Calculated properties

When Sb5Se (No. 44) is calculated with r2SCAN+rVV10, the total magnetic moment per formula unit is 0.00 Bohr magnetons.
We ran r2SCAN+SOC on manganese diboride (No. 191) and found that its total magnetic moment per formula unit is 0.00 Bohr magnetons.